R-3m Bi3Se4(0001) on Pm-3n W(111) | r²SCAN+rVV10 | work of separation W_sep: 3.39 J/m^2 | d_min (film–substrate): 2.52 Å | Φ(Bi3Se4) − Φ(W): 0.00 eV
orthorhombic bismuth indate (No. 54), electrons in the conduction band | r²SCAN+SOC | Seebeck coefficient α for a doping density of 1e+18/cm³ at 300 K: -357 μV K⁻¹ | Seebeck coefficient α for a doping density of 1e+19/cm³ at 300 K: -172 μV K⁻¹ | Seebeck coefficient α for a doping density of 1e+20/cm³ at 300 K: -49 μV K⁻¹
Ti7As2S2 (Imm2) | r²SCAN | EFG tensor eigenvalue Vzz for S: -2.76 ×10²¹ V/m² | electric field gradient asymmetry η at the sulfur nucleus: 0.81 | magnitude of the S quadrupole coupling constant: 4.63 MHz | highest S NQR frequency: 2.56 MHz
cubic Ti4ON3 (No. 221) | r²SCAN | average phonon frequency of the Ti atoms: 224 cm⁻¹ | average phonon frequency of the O atoms: 443 cm⁻¹ | average phonon frequency of the N atoms: 517 cm⁻¹
rhombohedral SrBi2S4 (No. 166) | r²SCAN+rVV10 | hole effective mass in the ab plane: 0.90 m0 | hole effective mass along [001]: 14 m0
trigonal Ba4Ta2O9 (No. 165) | r²SCAN | 5p-projected electron count per Ba site in the occupied bands: 5.9 | barium 5p band centre (filled states only, valence band top at zero): -10.89 eV | 5d-projected electron count per Ta site in the occupied bands: 2.4 | tantalum 5d band centre (filled states only, valence band top at zero): -3.19 eV | 2p-projected electron count per O site in the occupied bands: 5.1 | oxygen 2p band centre (filled states only, valence band top at zero): -1.91 eV
tetragonal Ba2Pt2Pd2As3 (No. 119) | r²SCAN+D3(BJ)-ATM | formation energy from the elements: -0.91 eV per atom
XeBr2 (I4/mmm) | r²SCAN+rVV10 | volume: 44.9 Å³/atom
orthorhombic CoFeBi2O8 (No. 65), (100) in-plane biaxial strain of +0.75% | MACE-MPA-0 (machine-learned potential) | strain energy Es: 1.209 meV per atom | average in-plane normal stress (+ tensile, − compressive): 2.051 GPa
orthorhombic CuInZrSe3 (No. 63) | HSE | calculated electronic band gap: 0.79 eV
tetragonal Ba2AgGa4Ge3 (No. 115) | r²SCAN | colour parameter L*: 79 | CIELAB a* (+ red, − green): 2 | CIELAB b*: -2 | colour coordinate C* (CIELAB): 3
NaSnMoF6 (P-31c) | r²SCAN+U | me* in the ab plane: 1.0 m0 | electron effective mass along c: 0.76 m0
monoclinic Sr3Ag2Ga4 (No. 12) | r²SCAN | bulk modulus K: 33 GPa
MnCoNiSb (F-43m) | r²SCAN | R at λ = 450 nm: 45 % | R at λ = 550 nm: 51 % | R at λ = 633 nm: 54 % | R at λ = 650 nm: 54 %
hexagonal Nb2PdGa3 (No. 194) | r²SCAN | shear modulus of elasticity: 90.0 GPa | Young's modulus: 230 GPa | negative ratio of transverse to axial strain: 0.28 | mass per unit volume: 9.00 g cm⁻³ | B: 174 GPa | AU: 0.02
trigonal BaInAlF6 (No. 156), holes in the valence band | HSE06+SOC | Seebeck coefficient α for a doping density of 1e+18/cm³ at 900 K: 809 μV K⁻¹ | Seebeck coefficient α for a doping density of 1e+19/cm³ at 900 K: 611 μV K⁻¹ | Seebeck coefficient α for a doping density of 1e+20/cm³ at 900 K: 412 μV K⁻¹ | Seebeck coefficient α for a doping density of 1e+21/cm³ at 900 K: 215 μV K⁻¹
Rb2TlCl3 (Immm) | r²SCAN+SOC | spin splitting ΔEVB: 0.00 meV | valence-band spin-splitting strength αv: 0.00 eV Å | SOC-induced conduction-band spin splitting: 0.00 meV | spin-splitting strength α in the conduction band: 0.00 eV Å
trigonal PbCu2SiS4 (No. 154) | r²SCAN | volume: 20.0 Å³/atom
triclinic FeIn2TeSe3 (No. 1) | r²SCAN+rVV10 | elastic stiffness C24: -3.6 GPa | elastic stiffness C25: 0.5 GPa | elastic stiffness C26: 1.5 GPa | elastic stiffness C34: -3.6 GPa | elastic stiffness C35: -3.1 GPa | elastic stiffness C36: 0.6 GPa
Y0.625Gd0.375TiO3 (No. 62), random solid solution | HSE | calculated electronic band gap: 2.12 eV
cubic Zr2MoAu (No. 225), (001) biaxial strain, ε∥ = +3%, ε⊥ = 0 | PET-OMat-S (machine-learned potential) (remark: without LO-TO splitting) | ω_max(Γ): 179 cm⁻¹
rhombohedral Sb2Te3(0001) on tetragonal TmOI(001) | r²SCAN+rVV10 | work of separation W_sep: 0.23 J/m^2 | d_min (film–substrate): 4.07 Å | interface dipole potential: 0.10 eV
monoclinic KFe2Ge4O11(OH) (No. 12) | r²SCAN+U | largest atom-resolved magnetic moment: 3.98 Bohr magnetons | magnetisation μ0M: 0.00 T | energy change from FM to the most stable non-FM ordering: -9 meV per magnetic atom
monoclinic SrSn2Br6·5H2O (No. 15), Sn-119 Moessbauer spectrometry | r²SCAN+rVV10 | Sn Mössbauer shift δ (w.r.t. CaSnO3 or SnO2): 3.93 mm/s | electric quadrupole splitting at the tin nucleus: 0.62 mm/s | EFG tensor eigenvalue Vzz for Sn: -7.31 ×10²¹ V/m² | electric field gradient asymmetry η at the tin nucleus: 0.37
monoclinic ordered CaSn0.5Ge0.5 (No. 11) | r²SCAN | density of states at the Fermi energy: 0.38 per eV per atom
monoclinic C9H11BrN2O4 (No. 4) | r²SCAN+rVV10 | hole effective mass along [100]: 8.7 m0 | m*h,b: 33 m0 | effective hole mass along the ab-plane normal: 42 m0
monoclinic MgTaF6 (No. 12) | r²SCAN | volume: 14.5 Å³/atom
chalcopyrite BeSiAs2 (No. 122), point defect Si_As | r²SCAN with HSE06 band edges | (1-/0) defect level above the top of the valence band: 0.23 eV | (1-/0) defect level below the bottom of the conduction band: 1.42 eV
tetragonal MgCuAs (No. 129), point defect Cu_i, growth conditions giving the lowest defect formation energy | r²SCAN with HSE06 band edges | midgap formation energy: 1.58 eV
trigonal Zn2SnTe3 (No. 164) | HSE | electronic DOS in a window of about ±0.2 eV centered on the Fermi energy: 0.129 states/eV per atom | Hill-averaged shear modulus GH: 26.88 GPa | VRH Young's modulus: 69.19 GPa | elastic tensor component C11: 88.92 GPa | elastic tensor component C12: 38.14 GPa | elastic tensor component C13: 35.95 GPa
beta-zirconium nitride bromide, point defect Se_Br | r²SCAN+rVV10 with HSE06 band edges (remark: further charges may be stable) | 0–0 transition energy for electron capture starting from charge state 0: 1.68 eV | relaxation energy for electron capture in charge state 0: 0.59 eV | ⟨ħω⟩ (e⁻ capture, initial q = 0): 39 meV | lower-bound Huang-Rhys factor for capture of an electron by the defect with charge 0: 15.0 | classical barrier for electron capture by multiphonon emission at a center of charge 0: 0.50 eV | luminescence peak if a centre of charge 0 captures an electron radiatively: 1.09 eV
K2YBiS4 (P2/m), +0.75% uniaxial strain along [100] | GGA-PBEsol | strain energy Es: 0.328 meV per atom | σ_uniaxial (tensile > 0): 0.545 GPa